DFT results

Q: What does G0W0 with the Bethe-Salpeter equation (from r2SCAN) give for monoclinic ClDyS in P2_1/c, monoclinic (remark: 4f levels left out)?
A: The lowest direct excitonic transition energy from G₀W₀ and the Bethe–Salpeter equation is 4.03 eV and the calculated Eb of the optical-gap exciton is 0.48 eV.